W(110)/α-cristobalite-structured SiO$_{2}$(001) interface / r2SCAN+rVV10 (remark: this method failed a lab check: a work of adhesion's change between two substrates) / contact angle: 111 degrees